Q: What does r²SCAN give for YPS (space group No. 62)?
A: The nearest neighbours (P–P) is 2.24 Å and the nearest neighbours (Y–S) is 2.74 Å.

Task: estimate the r2SCAN+D3(BJ)-ATM result for ZnLiKTe₂ (space group No. 119).
Answer: mean electronic relative permittivity 5.549, long-wavelength refractive index (mean over directions) 2.356 and birefringence (extraordinary less ordinary index) -0.152

Task: estimate the r²SCAN result for IrMgAgCl₆ (space group No. 163).
Answer: electrons per atom (filled shells, Ag 4d) 9.9, band centre from the valence band top (filled shells, Ag 4d) -2.16 eV, electrons per atom (filled shells, Ir 5d) 7.4, band centre from the valence band top (filled shells, Ir 5d) -2.24 eV, electrons per atom (filled shells, Cl 3p) 5.5 and band centre from the valence band top (filled shells, Cl 3p) -3.40 eV

Q: What does LDA give for Hf₂Mn₂CSi₂ (space group No. 139) (NM calculation) (remark: doubtful: it includes the strain energy of another functional's geometry)?
A: The energy relative to the ferromagnetic start is 23.19 meV per Mn atom.

Task: estimate the HSE06 result for RbAgIrF6 (space group C2).
Answer: calculated band gap 2.13 eV

Q: What does r²SCAN give for Al₇Mo (space group No. 10)?
A: The electrons' mean free path at 300 K is 5.743 nm.

Task: estimate the r²SCAN result for the Ga₃Mn₅ (101̄1) surface (space group No. 193).
Answer: work function 4.46 eV

Q: What does r²SCAN give for Ga₃RhY₃ (space group No. 12)?
A: The electrons per atom (filled shells, Y 4d) is 1.9, the band centre from the Fermi level (filled shells, Y 4d) is -1.83 eV, the electrons per atom (filled shells, Rh 4d) is 8.3, the band centre from the Fermi level (filled shells, Rh 4d) is -2.40 eV, the electrons per atom (filled shells, Ga 4s) is 1.1 and the band centre from the Fermi level (filled shells, Ga 4s) is -6.39 eV.